First-principles data

Compound, Space group, Theory, Result
C17H40N8O10, "C2, No. 5", r2SCAN+rVV10 shifted to the HSE06 gap, refractive index at 589 nm for light polarized at 12° to a 1.56; nb(589 nm) 1.60; index of refraction at 589 nm for light polarized 22° from the c-axis 1.64
C15H9F3O2, "P2_1, No. 4", r2SCAN+rVV10 shifted to the HSE06 gap, refractive index at 589 nm for light polarized at 10° to a 1.62; nb(589 nm) 1.92; index of refraction at 589 nm for light polarized 14° from the c-axis 1.93
La3YV4O16, "C222, No. 21", r2SCAN shifted to the HSE06 gap, refractive index along the a axis at 589 nm 2.17; nb(589 nm) 2.00; real part of the refractive index for E ∥ c at 589 nm 2.00
Rb4KCuSb2, R-3m, r2SCAN+rVV10 shifted to the HSE06 gap, refractive index at 589 nm (E ⊥ c) 3.01; real part of the refractive index for E ∥ c at 589 nm 4.08
KLiHg2Cl6, "R-3, No. 148", r2SCAN+rVV10 shifted to the HSE06 gap, refractive index at 589 nm (E ⊥ c) 1.85; real part of the refractive index for E ∥ c at 589 nm 1.79
TlPuSn2Cl8, "P-1, No. 2", r2SCAN+rVV10 shifted to the HSE06 gap, "refractive index at 589 nm for light polarized at 25° to a 1.88; n (λ = 589 nm, E at 37° to b) 1.91; index of refraction at 589 nm for light polarized 22° from the c-axis 1.94"
Ac3Cu2GaO9, P-3m1, r2SCAN shifted to the HSE06 gap, refractive index at 589 nm (E ⊥ c) 3.93; real part of the refractive index for E ∥ c at 589 nm 3.77
AgPdSn2F11, C2/m, r2SCAN shifted to the HSE06 gap, "index of refraction at 589 nm for light polarized 7° from the c-axis 1.58; nb(589 nm) 1.61; refractive index (589 nm, nearly ⊥ bc plane) 1.68"